- BaCeO2I in Cmcm: r2SCAN+U volume per atom 26.4 Å³/atom
- C16H12Br2CuN2O2 in P-1: r2SCAN+rVV10 volume per atom 10.6 Å³/atom
- Y8Ga3Se4S in R-3m: r2SCAN volume per atom 24.4 Å³/atom
- YLuV2O8 in I-4: r2SCAN volume per atom 11.6 Å³/atom
- CsBiHgTe3 in Cmcm: r2SCAN+rVV10 volume per atom 37.2 Å³/atom
- ScGa2N3 in Imm2: PBEsol volume per atom 12.3 Å³/atom
- NbRe2S4Se2 in P3m1: rev-vdW-DF2 volume per atom 20.0 Å³/atom
- MoRu5Si4 (molybdenum ruthenium silicide) in P4/mmm: r2SCAN volume per atom 12.8 Å³/atom